Simulation summary

crystal	space group	theory	remark	result
amorphous Te76Sb13P11	-	r²SCAN+rVV10	a learned potential made the glass	density 5.600 g/cm³; Young's modulus 20.917 GPa; mean coordination 2.493; mean bond length 2.790 Å; formation energy 0.093 eV/atom
amorphous Y2O3-ZrO2-HfO2 (26.4 mol% HfO2 and 25.8 mol% Y2O3, balance ZrO2)	-	r²SCAN+rVV10	a learned potential made the glass	density 6.18 g/cm³
trigonal FeAlGe2	P-3m1, #164	r2SCAN	-	density 5.37 g/cm³; energy above competing phases 65 meV/atom; cohesive energy 4.06 eV/atom; states at Fermi level 0.24 per eV per atom
cubic SnGeTe2	Fd-3m, #227	r²SCAN+rVV10	-	density 6.42 g/cm³; energy above competing phases 33 meV/atom; cohesive energy 3.28 eV/atom
tetragonal Ca2NiZn3Ge4	P-4m2, #115	r2SCAN	-	density 5.67 g/cm³
amorphous TiO2-doped Ta2O5 (18.2 mol% TiO2)	-	r²SCAN+rVV10	a learned potential made the glass	density 7.161 g/cm³; Young's modulus 93.741 GPa; mean coordination of the cations 5.580; mean bond length 1.952 Å; formation energy -3.043 eV/atom
amorphous Si34Se66	-	r²SCAN+rVV10	a learned potential made the glass	density 3.226 g/cm³; Young's modulus 12.887 GPa; mean coordination 2.683; mean bond length 2.293 Å; formation energy -0.390 eV/atom
triclinic In2SiO3	P1, #1	r2SCAN	-	density 5.23 g/cm³; energy above competing phases 55 meV/atom; cohesive energy 4.98 eV/atom; states at Fermi level 0.09 per eV per atom